Computed values

| Crystal | Symmetry | Functional | Volume of the unit cell (Z = 2) [Å³] |
|---|---|---|---|
| BeLiB2N3 | Cm | r2SCAN | 133.0 |